Calculated properties

Calculations on CdSbP (I212121) with DFT (r2SCAN) yield a unit cell volume of 319.7 Å³ and a number of formula units Z of 4. Calculations on Sc<sub>2</sub>BC<sub>2</sub> (No. 139) with DFT-PBE yield a unit cell volume (10 atoms) of 119.2 Å³. Calculations on NiIrO<sub>4</sub> (No. 13) with r2SCAN+U yield a unit cell volume of 123.6 Å³ and a number of atoms in the cell of 12. Calculations on Ag<sub>2</sub>Co<sub>2</sub>TeO<sub>6</sub> (No. 12) with DFT-PBEsol yield a unit cell volume (Z = 2) of 296.2 Å³ and a volume per atom of 13.46 Å³. With rigid-ion Morse (force field), we obtain for zinc silicate (Zn<sub>2</sub>SiO<sub>4</sub>) (No. 122) a unit cell volume of 317.2 Å³ and a number of atoms in the cell of 28. Calculations on Ta<sub>3</sub>H<sub>2</sub>S<sub>6</sub> (No. 63) with optB86b-vdW yield a unit cell volume (Z = 4) of 716.8 Å³ and a volume per atom of 16.29 Å³. Calculations on Hf<sub>5</sub>BN<sub>4</sub> (No. 87) with DFT (r2SCAN) yield a unit cell volume (20 atoms) of 240.8 Å³ and a volume per atom of 12.04 Å³. With r2SCAN0, we obtain for CuRhTe<sub>4</sub> (No. 10) a unit cell volume of 154.2 Å³ and a number of formula units Z of 1.